C30H18N4O6 (space group No. 1) by r2SCAN+rVV10 => effective mass m_n* for electrons 3° away from [011] 2.9 m_0, effective electron mass at 7° to the a* axis 8.2 m_0, effective mass m_n* for electrons 26° away from [01−1] 31 m_0
K5BrO6 (space group No. 12) by DFT-r2SCAN => m_e* (11° from c*) 0.57 m_0, conduction-band effective mass along b 0.72 m_0, electron effective mass m_e* at 11° from a 0.74 m_0
OsAgCsBr6 (space group No. 149) by r2SCAN+rVV10 => m_e* in the ab plane 10 m_0
ScFeBa2O5 (space group No. 11) by r2SCAN+U => m_e* (2° from [001]) 7.3 m_0, effective electron mass at 2° to the a* axis 15 m_0, conduction-band effective mass along b 25 m_0
RbCrS2O8 (space group No. 147) by r2SCAN+U => m_e* in the ab plane 41 m_0
RhInBa3O6 (space group No. 167) by DFT-r2SCAN => m_e* in the ab plane 0.61 m_0, m_e* along c 0.37 m_0
Ca10CO27P6 (space group No. 1) by DFT-r2SCAN => electron effective mass m_e* at 12° from a 0.62 m_0, effective mass m_n* for electrons 3° away from [01−1] 0.65 m_0, effective mass m_n* for electrons 10° away from [1−1−1] 0.71 m_0
Ni3P3O11 (space group No. 14) by r2SCAN+U => conduction-band effective mass along b 4.8 m_0, effective electron mass at 2° to the a* axis 13 m_0, m_e* (2° from [001]) 50 m_0
CuSeF6 (space group No. 2) by DFT-r2SCAN => m_e* (15° from [001]) 0.96 m_0, electron effective mass m_e* at 15° from a 1.1 m_0
Cs2HoTmO4 (space group P-3m1) by DFT-r2SCAN => m_e* in the ab plane 0.39 m_0, m_e* along c 0.80 m_0
AcFrS2 (space group No. 166) by r2SCAN+rVV10 => m_e* in the ab plane 0.50 m_0, m_e* along c 0.58 m_0
C25H28N2O12S2 (space group No. 1) by r2SCAN+rVV10 => electron effective mass m_e* at 2° from a 6.3 m_0, conduction-band effective mass 3° off the ac-plane normal 50 m_0